First-principles data

Formula; Space group; Theory; Remark; Result
InScO3; R-3c; SevenNet-0 (machine-learned potential); -; "unit cell volume (hexagonal axes) 383.1 Å³; number of atoms in the cell 30"
M'-yttrium orthotantalate; -; r2SCAN meta-GGA; -; unit cell volume (Z = 2) 147.2 Å³
Ti4VSi3; I4/mcm; r2SCAN meta-GGA; -; "unit cell volume 469.1 Å³; number of formula units Z 4; volume per atom 14.66 Å³"
Sc3Ni8Au; R3m; r2SCAN meta-GGA; -; "unit cell volume (hexagonal axes) 473.4 Å³; number of atoms in the cell 36; volume per atom 13.15 Å³"
Ir2Pd2SbAs; P4mm; HSE06 hybrid DFT; -; "unit cell volume 100.7 Å³; number of formula units Z 1"
BaMnGe; P4/nmm; r2SCAN meta-GGA; doubtful: it relaxed to a cell whose proportions differ from the given one's by over 8%; "unit cell volume 192.6 Å³; number of formula units Z 2"
MnOF; P4_12_12; r2SCAN+U; -; unit cell volume (Z = 4) 129.2 Å³
BeB2C2; Pnnm; r2SCAN meta-GGA; -; unit cell volume (Z = 2) 75.73 Å³
Ca3InP3; Pnma; r2SCAN+rVV10; -; "unit cell volume (28 atoms) 667.0 Å³; volume per atom 23.82 Å³"
inverse Heusler Mn2RuSi; F-43m; r2SCAN meta-GGA; doubtful; "unit cell volume 213.1 Å³; number of atoms in the cell 16"
InBP2; P-4m2; r2SCAN meta-GGA; -; unit cell volume (4 atoms) 71.29 Å³
HfCd; P4/nmm; r2SCAN meta-GGA; -; "unit cell volume 85.16 Å³; number of atoms in the cell 4"
In4GaPAs4; Imm2; AM05; -; "unit cell volume 532.8 Å³; number of formula units Z 2; volume per atom 26.64 Å³"
Ta5Sn; Cmmm; PET-MAD-S 1.6 (machine-learned potential); -; "unit cell volume 220.6 Å³; number of formula units Z 2"
Nb3V2Tl; Cmmm; HISS+SOC; -; "unit cell volume 204.2 Å³; number of atoms in the cell 12"
Sc6Ir3NiPd2; Cmmm; TM; -; unit cell volume (Z = 2) 402.0 Å³